[rVV10] rhombohedral C1 Cl6 In4 O1 (space group R3m, rhombohedral): conventional cell volume (hexagonal axes) = 1088 Å³, number of formula units Z = 3, volume per atom = 30.22 Å³
[DFT (r2SCAN)] triclinic Al1 C1 Hf1 (space group P1, triclinic): unit-cell volume (Z = 24) = 1004 Å³, volume per atom = 13.95 Å³
[DFT (r2SCAN)] Pb3MoO6 (space group P-1): volume of the unit cell = 364.6 Å³, number of formula units Z = 2
[DFT (PBE)] orthorhombic Cl1 S2 Sc1 Sn1 (space group Pnma, orthorhombic): cell volume = 511.4 Å³, number of formula units Z = 4
[SCAN] tetragonal WSi2 (space group I4/mmm, tetragonal): cell volume (Z = 2) = 79.64 Å³, volume per atom = 13.27 Å³
[PET-OMAD-S (machine-learned potential)] trigonal Cd2 Hg1 S2 Te1 (space group P3m1, trigonal): cell volume V (Z = 2) = 333.9 Å³
[DFT (r2SCAN)] PtAgO2 (space group P2/m): unit cell volume = 108.6 Å³, number of formula units Z = 2, volume per atom = 13.58 Å³
[DFT (r2SCAN)] hexagonal B2 La1 Pt6 (space group P6/mmm, hexagonal): volume of the unit cell (Z = 1) = 151.9 Å³, volume per atom = 16.88 Å³
[DFT (PBEsol)] orthorhombic Bi1 Pt1 Te1 (space group Pmn21, orthorhombic): conventional cell volume (Z = 2) = 154.9 Å³
[DFT-LDA] tetragonal Ag1 Ga1 Te2 (space group P-4m2, tetragonal): cell volume = 116.5 Å³, number of atoms in the cell = 4
[DFT (PBEsol)] Sr2ZnGa3Al4 (space group P-4m2): volume of the unit cell (Z = 1) = 205.3 Å³
[EAM (force field)] rhombohedral Al3 Co3 Ti2 (space group R3m, rhombohedral): unit-cell volume (hexagonal axes) = 358.0 Å³, number of formula units Z = 3
[MACE-MPA-0 (machine-learned potential)] rhombohedral ordered Sn1.5Ge1.5As4 (space group R-3m, rhombohedral): volume of the conventional unit cell (hexagonal axes, 42 atoms) = 1066 Å³
[DFT-LDA] cubic S1 Zr1 (space group F-43m, cubic): cell volume V (8 atoms) = 179.6 Å³
[r2SCAN+rVV10] orthorhombic Bi1 In1 Mg1 (space group Pnma, orthorhombic): conventional cell volume = 336.5 Å³, number of formula units Z = 4
[DFT (r2SCAN)] trigonal Al2 Au2 Ba1 Mg1 (space group P-3m1, trigonal): cell volume = 139.1 Å³, number of atoms in the cell = 6, volume per atom = 23.18 Å³